First-principles data

[r2SCAN] Sc4Zr3TaN8 (R-3m, No. 166): permittivity at 633 nm (ε1) = -7.3, permittivity at 633 nm (ε2) = 1.9